Compound & Space group & Case & Theory & Isomer shift against a source in SmPd3 (Gd) [mm/s] & Quadrupole coupling (Gd) [mm/s] & Field gradient Vzz (Gd) [×10²¹ V/m²] & Field gradient's asymmetry (Gd) \\
\hline
RbGdMnSe3 & No. 63 & 155Gd nuclear gamma resonance (NGR) spectrum & r²SCAN+rVV10 & 0.52 & 3.12 & 7.08 & 0.42 \\
LiGdW2O8 & No. 13 & 155Gd nuclear gamma resonance (NGR) spectrum & r2SCAN & 0.54 & 6.16 & 14.0 & 0.87 \\